First-principles data

At the r2SCAN+rVV10 level, monoclinic C11H12O4 [Cc, No. 9] shows an average volume per atom of 8.3 A^3/atom.

According to r2SCAN+SOC, hexagonal AgCuAl2O4 [P-6m2, No. 187] (remark: The undoped crystal's own electrons and holes change the coefficient by 10 μV/K or more up to 10¹⁸ per cm³ at 900 K, and the second set's often at heavier doping and lower temperature too. Those values hang on the gap, and on giving electrons and holes the same relaxation time. r2SCAN usually makes a gap too narrow. HSE06 gives these bands a gap of 2.34 eV) has a σ/τ (undoped, 900 K) of 0.0069 ×10¹⁸ per Ω m s.

According to r2SCAN+rVV10 shifted to the HSE06 gap, monoclinic Ba2N2Se [C2/c, No. 15] has a refractive index in the long-wavelength limit of 2.55, a high-frequency dielectric constant of 6.50, a refractive index n (λ = 589 nm) of 2.93, an optical birefringence (λ → ∞) of 0.675, an optical anisotropy Δn (589 nm) of 1.122 and a direct absorption onset at α = 1 μm⁻¹ of 1.48 eV.

According to PET-MAD-S 1.6 (machine-learned potential), a (11-20)-oriented rhombohedral CsLaSTe surface [R3m, No. 160] (11.2 Å thick) has a surface formation energy of 0.51 J m-2.

At the r2SCAN+rVV10 level, monolayer MoSi2N4 on CoSi2(111) shows a work per unit area to rigidly separate the interface of 0.328 J m-2, an equilibrium interlayer distance deq of 3.358 Å, a work function Φ of the contact of 5.135 eV and a vacuum-level shift ΔE_vac upon sheet adsorption of -0.372 eV.

According to r2SCAN with HSE06 band edges, largely disordered CaNb on amorphous Al2O3 with 4.5 O/nm² between them (remark: a learned potential made the glass; doubtful) has a p-SBH of 5.176 eV.

According to r2SCAN, tetragonal CsKU2O7 [P4/mmm, No. 123] has an average volume per atom of 18.0 A^3/atom.

At the r2SCAN level, orthorhombic Y2PdPt [Pmc21, No. 26] shows an absorptive part of the interband relative permittivity at 0.5 eV of 43, an absorptive part of the interband relative permittivity at 0.75 eV of 46, an absorptive part of the interband relative permittivity at 1 eV of 38, an absorptive part of the interband relative permittivity at 1.25 eV of 25, an absorptive part of the interband relative permittivity at 1.5 eV of 17 and an absorptive part of the interband relative permittivity at 2 eV of 14.

According to r2SCAN, monoclinic SrVO2(PO4) [P21/c, No. 14] (at 300 kelvin) has a lattice contribution to the thermal conductivity parallel to a of 1.7 W/(m·K), a lattice thermal conductivity along the b axis of 2.2 W/(m·K) and a phonon thermal conductivity parallel to c of 2.5 W/(m·K).

At the r2SCAN+U+rVV10 level, monoclinic TlNiVBr6 [C2, No. 5] shows an average Bader volume of Tl of 32.6 Å3, an average Bader volume of Ni of 11.2 Å3, an average Bader volume of V of 10.3 Å3 and an average Bader volume of Br of 35.1 Å3.

At the HSE06+SOC level, BiPdSbO6 [P312] shows a Seebeck coefficient α at 900 K without doping of -322 uV/K.

At the r2SCAN level, YTaRu4Ge2 [P4/mmm] shows a K0 of 211 GPa.

At the r2SCAN level, the inner-shell 3d electrons of Ru atoms in hexagonal Co3Ru [P-6m2, No. 187] (reference: ruthenium, in space group 194) shows a core-electron binding energy (CEBE) measured from the Fermi level of 279.74 eV, a core-electron binding energy shift (ΔCEBE) of -0.26 eV, a core-level shift in the initial-state approximation of -0.24 eV and a core-hole screening contribution to the binding energy shift of -0.02 eV.

According to r2SCAN+rVV10, monoclinic AuMo6Se6 [C2/m, No. 12] has an average interband ε₂ between 800 and 2500 nm of 4.6.

At the r2SCAN level, trigonal Na2Tl7 [P-31m, No. 162] shows an electronic DOS at the Fermi energy of 0.37 per eV per atom.

According to HSE06+SOC, cubic TiS2 has a CBM effective mass of 0.31 m0. Measurements on TiS2 (C6, P-3m1) find an electron mass of 1.5 m_e (single crystal, 9e+20 carriers per cm³, 298 K, n-type, Ti-rich).

According to r2SCAN+SOC, cubic BaGe2 [P4332, No. 212] has a valence-band spin splitting of 33 meV and a conduction-electron spin splitting of 12 meV.

At the r2SCAN level, cubic Na3SbO3 [I-43m, No. 217] (remark: signs depend on the cell's orientation) shows an e14 of -0.04 C/m2.

At the r2SCAN level, tetragonal Ti2FeNi9 [P4/mmm, No. 123] shows a total magnetic moment per atom of 0.45 μB per atom.

According to r2SCAN+rVV10 with HSE06 band edges, the point defect C_O in α-HfMo2O8 (on the 12i (0.05, 0.36, 0.8) site) has a charge-state transition level (4+/3+) referenced to the VBM of 2.33 eV, a charge-state transition level (4+/3+) under the CBM of 2.34 eV, a charge-state transition level (0/2-) referenced to the VBM of 3.68 eV and a charge-state transition level (0/2-) under the CBM of 0.99 eV.

At the r2SCAN level, Li2Be2S3 [C2/c] shows a convex hull distance ΔE_hull of 52 meV per atom, a cohesive energy of 4.10 eV per atom and a D_calc of 2.06 g/cc.

At the r2SCAN level, the (010) surface of Ba4Y2Cu6O13 [Pmmm] (ending in Ba (out of Ba2YO2) over Cu3O5, Ba2YO2 and Cu3O4) shows a work function Φ of 2.24 eV.

According to r2SCAN, tetragonal MgIn6Sn [P4/mmm, No. 123] has a N_5s(EF) of In in states/(eV·In atom) of 0.14, a N_5p(EF) of In in states/(eV·In atom) of 0.34, a N_5s(EF) of Sn in states/(eV·Sn atom) of 0.11 and a N_5p(EF) of Sn in states/(eV·Sn atom) of 0.52.

According to PBEsol, trigonal B6P2AsSb3 [P3m1, No. 156] has a lowest q = 0 optical phonon frequency ν_opt (minus sign if imaginary) of 62.98 cm⁻¹.